First-principles data

[G0W0 from r2SCAN (with r2SCAN's spin-orbit coupling added)] NbTe4Br (C2/c): computed E_g^dir (G0W0+SOC) = 0.76 eV, computed ΔE_g (direct minus fundamental, SOC-corrected G0W0) = 0.14 eV